First-principles data

- C12H12CuN2O6S [#15]: r2SCAN+rVV10 total spin moment per formula unit 1.00 μB
- tetragonal Mo5Si3: OFR2 magnetic moment 0.00 μB per formula unit
- Sc3HgN [Pm-3m]: GGA-PBE total magnetic moment 0.00 μB/formula unit
- WMn3O8 [C2/m]: GGA-PBE (remark: another spin order may be lower) total spin moment per formula unit 4.51 μB